Crystal  Space group  Functional  Result
CaTaIr  P4/nmm, #129  DFT-r2SCAN  convex hull distance ΔE$_{hull}$ 13 meV/atom; E$_{coh}$ 6.22 eV/atom; total DOS at the Fermi energy 0.60 per eV per atom; γ$_{band}$ 4.26 mJ/(mol K²); ρ 9.75 g cm⁻³; ΔE$_{f}$ with SOC -0.505 eV/atom
V$_{3}$PtN  C2/m, #12  PBEsol+DMFT  Sommerfeld constant 14.650 mJ/(mol K²)
Co$_{2}$Ga$_{9}$  P2$_{1}$/c, #14  DFT-r2SCAN  convex hull distance ΔE$_{hull}$ 29 meV/atom; E$_{coh}$ 3.29 eV/atom; total DOS at the Fermi energy 0.23 per eV per atom; γ$_{band}$ 6.1 mJ/(mol K²); ρ 7.43 g cm⁻³
Co6PtPd  P4/mmm  PBEsol+DMFT  Sommerfeld constant 138.96 mJ/(mol K²)